Calculations on SbSc5Te4 (R-3m) with r²SCAN+rVV10 yield a total magnetic moment of 0.00 μB/formula unit.

Calculations on BiNp2O9Rb3 (P-3m1) with r²SCAN yield a magnetic moment of 0.00 μB per formula unit.

Calculations on C2Mn4PSe (P-6m2) with LDA (remark: another spin order may be lower) yield a M_tot per f.u. of 8.94 μB.

With r²SCAN+U, we obtain for W5O11(PO4)2 (P21) a net moment per formula unit of 0.24 μB.

Calculations on AgCsMgSe2 (I-4m2) with HSEsol yield a magnetic moment of 0.00 μB per formula unit.

Calculations on Mo2O3 (P2_1/m) with r²SCAN yield a magnetic moment per formula unit of 0.00 μB.

With r²SCAN, we obtain for FeGa2Se4 (P-42m) a total spin moment of 0.00 μB/formula unit.

Calculations on Mn2GeS4 (I-42m) with r²SCAN (remark: doubtful: it relaxed to a cell whose proportions differ from the given one's by over 8%) yield a total spin moment of 0.00 μB/formula unit.

Calculations on BCaIr (C2/m) with r²SCAN yield a magnetic moment per formula unit of 0.00 μB.

With r²SCAN, we obtain for BaO9Ti4 (Pmmn) a total spin moment of 0.00 μB/formula unit.

With r²SCAN+rVV10, we obtain for Zn3Sb2P4 (P-1) a net moment of 0.00 μB/formula unit.

Calculations on Ba2EuO6Ta (R-3) with r²SCAN yield a total spin moment of 6.0 μB/formula unit.

With r²SCAN+rVV10, we obtain for O6Sm3Tm (R-3) (remark: 4f moments left out) a net moment of 0.00 μB/formula unit.

With r²SCAN+U, we obtain for K4NbO12U3 (Im-3m) a M_tot per f.u. of 0.00 μB.

With HSE06+D3, we obtain for Ga8Mg7S8Se12Sn (P3m1) a magnetic moment per formula unit of 0.00 μB.

With PBE+U, we obtain for BeNi2O4 (Fd-3m) (remark: another spin order may be lower) a magnetic moment per formula unit of 2.00 μB.

With r²SCAN, we obtain for ScNi4P3 (P4/mmm) a total magnetic moment of 0.00 μB per formula unit.

With r²SCAN+U, we obtain for AgO3V (Pnma) a total magnetic moment per formula unit of 0.00 μB.

With r²SCAN+rVV10, we obtain for LaPRu (P4/nmm) a magnetic moment per formula unit of 0.00 μB.

With LDA, we obtain for BrFNi (R3m) (remark: another spin order may be lower) a total magnetic moment per formula unit of 2.00 μB.

Calculations on As4IRb3Zn4 (P4/mmm) with r²SCAN yield a net magnetic moment of 0.00 μB per formula unit.

With r²SCAN, we obtain for BaN2Si (I-42d) a total magnetic moment per formula unit of 0.00 μB.

Calculations on Fe2SbTe (P-6m2) with LDA (remark: other calculations of this phase find no net moment) yield a net magnetisation of 2.31 μB per formula unit.

Calculations on BeSbF5 (P4/n) with r²SCAN+rVV10 yield a total spin moment of 0.00 μB/formula unit.

Calculations on F6FeV (R-3) with r²SCAN (remark: doubtful) yield a total magnetic moment per formula unit of 3.00 μB.

Calculations on Rb3CrBr6 (I4/mmm) with PBEsol (remark: another spin order may be lower) yield a magnetic moment of 3.0 μB per formula unit.

Calculations on B4CoFe2Ni (Pm) with r²SCAN (remark: another spin order may be lower) yield a total spin moment per formula unit of 1.50 μB.

Calculations on CrV8 (I4/mmm) with r²SCAN yield a total spin moment per formula unit of 0.00 μB.

Calculations on InSn4Bi4Sb3 (P3m1) with r²SCAN+rVV10 yield a total spin moment per formula unit of 0.00 μB.

With r²SCAN, we obtain for Al3Ru2 (P-3m1) a magnetic moment per formula unit of 0.00 μB.

Calculations on FeMn2Ni4Pt (Pmmm) with PBEsol+SOC (remark: not the ground state) yield a magnetic moment of 12.37 μB/formula unit.

Calculations on ClI2K (P2/m) with r²SCAN+rVV10 yield a magnetic moment of 0.00 μB per formula unit.